{"compound": "AlZr2C MAX phase", "system": "compare: mixture", "method": "DFT (PBEsol)", "volume V from the PBE functional revised for solids (PBEsol) [A^3/atom]": 16.99, "PBEsol formation energy [eV/atom]": -0.707}